Simulation summary

Crystal	Symmetry	Functional	Result
Mg4AuIn2	I4/mmm	DFT (r2SCAN)	energy above hull (E_hull) 9 meV/atom; E_coh 2.44 eV per atom; DOS at the Fermi level 0.32 per eV per atom; γ_bare 5.25 mJ/(mol K²); ρ 5.60 g/cm³; formation energy with SOC -0.297 eV per atom
Nb2MnFe3	P63/mmc	DFT (r2SCAN)	energy above hull (E_hull) 36 meV/atom; E_coh 5.05 eV per atom; DOS at the Fermi level 0.76 per eV per atom; γ_bare 10.74 mJ/(mol K²); ρ 8.22 g/cm³
orthorhombic Ti4W2Ge5	Ibam, No. 72	DFT (r2SCAN)	energy above hull (E_hull) 52 meV/atom; E_coh 5.36 eV per atom; DOS at the Fermi level 0.49 per eV per atom; γ_bare 12.6 mJ/(mol K²); ρ 8.88 g/cm³; formation energy with SOC -0.435 eV per atom
tetragonal MgAg7In2Sn2	I4/mmm, No. 139	DFT (r2SCAN)	energy above hull (E_hull) 123 meV/atom; E_coh 2.71 eV per atom; DOS at the Fermi level 0.34 per eV per atom; γ_bare 9.5 mJ/(mol K²); ρ 8.32 g/cm³; formation energy with SOC 0.048 eV per atom